Calculated properties

* CsRbBe2V2O8 (P-3m1): r2SCAN+rVV10 unit cell volume 201.3 Å³, number of atoms in the cell 14, volume per atom 14.38 Å³
* rhombohedral F6IrNi (R-3): DFT-r2SCAN conventional cell volume (hexagonal axes) 288.7 Å³, number of atoms in the cell 24